DFT results

r2SCAN meta-GGA gives Y3ScPt4Bi4 (P-43m) a volume of the unit cell of 294.4 Å³ and a number of atoms in the cell of 12.